compound; space group; method; result
Li5BrI4; I4/mmm; PET-MAD-S 1.6 (machine-learned potential); unit cell volume (20 atoms) 515.2 Å³
AuCu3Sn4; Pmma; r2SCAN; "volume of the unit cell 317.5 Å³; number of formula units Z 2"
Sc3Sn; P63/mmc; CHGNet 0.3.0 (machine-learned potential); conventional cell volume (Z = 2) 184.3 Å³
NbPd3Te3; P21/m; r²SCAN+rVV10; conventional cell volume (Z = 2) 324.7 Å³
CuHg2GaS4; I-42m; r²SCAN+D3(BJ)+SOC; "cell volume 345.2 Å³; number of formula units Z 2"
SrNi4Ga8; I4/mmm; PBE; volume of the conventional unit cell (26 atoms) 393.6 Å³
Rb4Mg3Cl10; I4/mmm; r²SCAN+rVV10; cell volume (Z = 2) 883.0 Å³
LaAlGe; I41md; r2SCAN; "volume of the conventional unit cell 282.8 Å³; number of atoms in the cell 12; volume per atom 23.57 Å³"
TaPd2Zn; Fmmm; r2SCAN; "cell volume V 240.6 Å³; number of atoms in the cell 16"
Fr6H2Br3F; Cm; HSE06; unit-cell volume (24 atoms) 1032 Å³
Zn4VN4; P-43m; PET-OMat-S (machine-learned potential); "unit-cell volume 107.8 Å³; number of formula units Z 1"
Al4Te2SeS; P3m1; PBE+D3; "unit-cell volume 219.1 Å³; number of atoms in the cell 8"
Sr2SSe; R-3m; r2SCAN; "unit cell volume (hexagonal axes) 350.2 Å³; number of atoms in the cell 12; volume per atom 29.19 Å³"
V5Fe2; C2/m; r2SCAN; "cell volume (14 atoms) 177.7 Å³; volume per atom 12.69 Å³"
MnCo3; Fm-3m; r2SCAN; "unit cell volume 184.2 Å³; number of formula units Z 4"
Sn2GeSe3; P-3m1; PET-OMAD-S (machine-learned potential); cell volume V (6 atoms) 147.4 Å³
Ba3Al2ZrO8; Cm; PBEsol; "unit cell volume 371.0 Å³; number of formula units Z 2"
CaLaMn4As4; P4/mmm; SevenNet-0 (machine-learned potential); unit cell volume (10 atoms) 183.2 Å³
V3WSi2C6; P3m1; r2SCAN; "unit cell volume 135.8 Å³; number of formula units Z 1"
TaV7; I4/mmm; PET-MAD-S 1.6 (machine-learned potential); volume of the conventional unit cell (Z = 2) 226.6 Å³
Li5Ga2; C2/m; r2SCAN; unit-cell volume (28 atoms) 436.5 Å³
Gd3Si2O8Br; Ima2; r2SCAN; "cell volume V (Z = 4) 793.5 Å³; volume per atom 14.17 Å³"
La4O3N; Pm-3m; r2SCAN; "cell volume V 139.3 Å³; number of atoms in the cell 8"
MgNi2; Pnma; MACE-MPA-0 (machine-learned potential); volume of the unit cell (Z = 4) 154.2 Å³